crystal  space group  system  experiment  method  remark  result
CrNi2Si3  Pmc2_1  -  -  r²SCAN  -  average Bader volume of Cr 10.4 Å^3; average Bader volume of Ni 12.1 Å^3; average Bader volume of Si 12.3 Å^3
Eu3GdO4Cl4  Pmm2  -  -  HSE  -  calculated band gap 2.61 eV
SrPtZn  Pnma  -  -  AM05  -  ΔHf -0.61 eV/atom
CsNb(PO4)2  C2/m  hole transport  -  HSE06 with spin–orbit coupling  The holes are so heavy that they may hop rather than move in bands, which the calculation assumes  thermopower at 600 K for a doping level of 1e+18 cm⁻³ 779 μV K⁻¹; thermopower at 600 K for a doping level of 1e+19 cm⁻³ 580 μV K⁻¹; thermopower at 600 K for a doping level of 1e+20 cm⁻³ 382 μV K⁻¹; thermopower at 600 K for a doping level of 1e+21 cm⁻³ 188 μV K⁻¹
Ti3NiPt2GaAl2  Amm2  -  -  r²SCAN  -  Ti 3d PDOS per atom integrated over occupied states 2.8; Ti 3d-band center vs. EF (occupied states) -2.29 eV; Ni 3d PDOS per atom integrated over occupied states 8.9; Ni 3d-band center vs. EF (occupied states) -2.54 eV; Pt 5d PDOS per atom integrated over occupied states 8.9; Pt 5d-band center vs. EF (occupied states) -4.42 eV
ScHf3Si4  Pm  -  -  r²SCAN  -  electrical resistivity due to phonon scattering at 300 K in the direction of highest conductivity, calculated with r²SCAN 29.12 μΩ cm
Sn2OF2  C2/m  -  -  r2SCAN+rVV10  -  linear pressure coefficient of Eg -179 meV/GPa; calculated volumetric deformation potential of the energy gap 4.33 eV; calculated aV (lowest direct gap) 4.06 eV; bulk modulus (K) 24.2 GPa
LiZr2TaC2S2  P63mc  no spin  -  r²SCAN  -  mean atomic volume 14.4 Å³ per atom
Dy4GaSbS9  Aea2  geometry: r2SCAN  band gap = 2.58 eV (orthorhombic)  DD-r2SCANH  4f levels left out  calculated direct band gap 3.45 eV
ScVCu4Zn2  P4/mmm  -  -  r²SCAN  -  d ln M/d ln V 2.35; bulk modulus (K) 123 GPa
Mo0.75W0.25Te2 on WS2  -  -  -  HSE06 with r2SCAN's spin-orbit shift  -  calculated energy gap of the bottom layer 2.044 eV; calculated energy gap of the top layer 1.328 eV
C10H12F2O2S  P2_1  -  -  r2SCAN+rVV10 shifted to the HSE06 gap  -  direct absorption onset at α = 1 μm⁻¹ 4.89 eV; calculated E_onset − Eg 0.31 eV; direct absorption onset at α = 10 μm⁻¹ 5.07 eV; direct absorption coefficient at 589 nm 0.00 per μm; ideal solar cell efficiency η (thickness L = 0.5 μm, direct absorption) 0.0 %
h-BN  P63/mmc  N on B's site next to a vacancy of B  -  HSE  another spin is within 0.1 eV  total magnetic moment in charge state -1 0 μ_B
MnPt6Sn  P4/mmm  -  -  r²SCAN  -  electric field gradient (EFG) Vzz at manganese nuclei 0.02 ×10²¹ V/m²; electric field gradient (EFG) Vzz at tin nuclei 1.40 ×10²¹ V/m²; quadrupole asymmetry parameter for tin 0.00
CrPd2Ni3P3  Amm2  -  -  HSEsol  -  calculated band gap 0.00 eV
GdNi4Si  Cmmm  -  -  GGA-PBEsol  -  D(E) averaged from about 0.4 eV below to about 0.4 eV above EF 0.624 states/eV per atom; spin polarization near the Fermi level 2.25 %; Voigt–Reuss–Hill shear modulus 76.59 GPa; E_VRH 199.6 GPa; maximum site-projected spin moment 6.953 μ_B; Poisson's ratio from the Hill-averaged bulk and shear moduli 0.303
Sr2Bi2O5  P2_1/m  Zn_Bi center (site 2 of 2), 1 out of 8  -  r²SCAN  -  calculated widest gap in the density of states around EF 2.458 eV; calculated energy separation between the highest filled and lowest empty states 0.381 eV
PbCd4Te5  Imm2  -  -  GGA-PBEsol  -  orientationally averaged electronic relative permittivity εr,∞ 8.930; n_avg (long-wavelength limit, mean over directions) 2.988
GeSeS  Pmm2  at T = 300 K  -  r2SCAN+rVV10  -  cubic anharmonic force as a percentage of the harmonic force at classical thermal displacements 16; percentage contribution of four-phonon processes to the scattering of heat-carrying phonons 10; percentage contribution of tunneling to thermal conductivity 0.00
Sr3SnSe4  P4/mmm  electrons  -  HSE06 with spin–orbit coupling  -  thermopower at 600 K for a doping level of 1e+18 cm⁻³ -485 μV K⁻¹; thermopower at 600 K for a doping level of 1e+19 cm⁻³ -288 μV K⁻¹; thermopower at 600 K for a doping level of 1e+20 cm⁻³ -105 μV K⁻¹
Zr2Mn2C3  C2/m  -  -  r²SCAN  -  worst-axis resistivity scaling figure of merit ρ0 × λ 301 ×10⁻¹⁶ Ω m²
RbMnO2  P-1  -  -  GGA-PBEsol  not the ground state  maximum site-projected spin moment 3.202 μ_B
Ca2ZrMoO6  P2_1/c  -  -  r2SCAN+U  -  rms displacement of Mo along the a axis at 298 K 0.054 Å; root mean square displacement (RMSD) of Mo along the crystallographic b axis at 298 K 0.052 Å; rms vibrational amplitude of molybdenum in the c direction at 298 K 0.054 Å; rms displacement of O along the a axis at 298 K 0.081 Å; root mean square displacement (RMSD) of O along the crystallographic b axis at 298 K 0.081 Å; rms vibrational amplitude of oxygen in the c direction at 298 K 0.083 Å
WMo3Se8  P-6m2  Se vacancy, site 2h at 1/3 2/3 0.44  -  r2SCAN+rVV10 with HSE06 band edges  -  transition level ε(0/-) measured from the VBM 0.91 eV; transition level ε(0/-) measured down from the CBM 0.46 eV
BaSr2O3  Immm  F_O center, 2d site at (0.5, 0, 0.5)  -  r2SCAN with HSE06 band edges  further charges may be stable  transition level ε(+/0) measured from the VBM 3.92 eV; transition level ε(+/0) measured down from the CBM 0.01 eV
Sr3GaN3 (10-10)  P6_3/m  terminated by Sr over N and Sr, from the bulk band edges  -  r²SCAN  -  CBM depth below vacuum 2.16 eV
La2CrAl3  R-3m  -  -  r²SCAN  -  Drude plasma frequency 2.42 eV; RMS Fermi velocity 3.05 ×10⁵ m/s; λ × ρ0 29.4 ×10⁻¹⁶ Ω m²; min. plasma freq. 1.97 eV; highest plasma frequency ωp in any direction 2.62 eV; ρ0λ along the best axis 26.6 ×10⁻¹⁶ Ω m²
Li2V3Si3O10  C2/c  -  -  r2SCAN+U  -  magnetization 0.18 T
Ce2ThO6  I4/mmm  -  -  r²SCAN  -  CBM effective mass 16.00 mₑ
Na2GeOsO6  P1  -  -  r²SCAN  -  mh at 20° to [100] 2.6 mₑ; effective mass of holes at 9° to the b-axis 10 mₑ
Cs6H5F  C2/m  -  -  r2SCAN+rVV10  -  electric field gradient (EFG) Vzz at fluorine nuclei 0.018 ×10²¹ V/m²; quadrupole asymmetry parameter for fluorine 0.65
In0.4375Al0.5625As0.375Sb0.625/InAsSb (Sb content 12.5%) heterojunction, (001) orientation, at the in-plane lattice constant of AlSb  -  -  -  HSE06 with spin–orbit coupling  -  conduction band lineup (second layer measured from the first layer) -1.010 eV; valence band lineup (first layer measured from the second layer) 0.062 eV; calculated energy gap of the first layer 1.050 eV; calculated energy gap of the second layer 0.102 eV